{"compound": "B2 AuY", "space_group": "Pm3̄m, no. 221", "method": "DFT-r2SCAN", "average formation energy E_f for a vacancy set [eV]": 1.11}
{"compound": "cubic SrSi₂", "method": "DFT-r2SCAN", "average formation energy E_f for a vacancy set [eV]": 1.10}